{"compound": "Ca1 Hf2 O6 Sr1", "space_group": "P4/mmm, tetragonal", "method": "vdW-DF-cx", "unit cell volume (10 atoms) [Å³]": 138.0}
{"compound": "LiCuAl10O16", "space_group": "P2/m", "method": "MACE-MPA-0 (machine-learned potential)", "unit cell volume [Å³]": 261.5, "number of formula units Z": 1, "volume per atom [Å³]": 9.341}